[r2SCAN+U and HSE06] TaV2MoO6 (space group R3, #146): highest polar LO phonon frequency = 727 cm-1
[DFT-HSE06] Al4PAs2Sb (space group I-42m), (100) surface, 11.5 Å film: surface EA = 4.47 eV
[r2SCAN+rVV10] Rb6PbCl8 (space group R-3, #148): splitting of the top two valence bands = 0.41 eV
[DFT-r2SCAN] Co2Si (dicobalt silicide) (space group Pnma, #62), dilute Sn solute (remark: it replaces Si; with a chemical potential of -0.96 eV for the replaced atom): enthalpy of solution from the pure element = 1.60 eV